DFT results

| Crystal | Space group | System | Functional | Remark | Result |
|---|---|---|---|---|---|
| YCuSe2 | P2/m, no. 10 | Y interstitial | hybrid DFT (HSE06) | further charges may be stable | (2+/3+) triple donor level above the valence band 0.95 eV; (2+/3+) triple donor level below the conduction band 0.66 eV; (+/2+) double donor level above the valence band 1.50 eV; (+/2+) double donor level below the conduction band 0.11 eV; (0/+) donor level above the valence band 1.58 eV; (0/+) donor level below the conduction band 0.02 eV |
| LaAu5Ge2 | Immm, no. 71 | - | DFT (r2SCAN) | - | CIELAB lightness L* 77; CIELAB red-green coordinate a* 4; b* 1; colour coordinate C* (CIELAB) 4 |
| Sc5MnRh6 | Immm, no. 71 | - | DFT (r2SCAN) | - | ρλ product along the least favorable axis 23.4 ×10⁻¹⁶ Ω m²; current spin polarisation P 3 % |
| CuAl2AsSe2 | I-4m2, no. 119 | - | HSE06, with r2SCAN's spin-orbit correction | - | computed band-gap energy (Eg) in the PV cell 1.82 eV |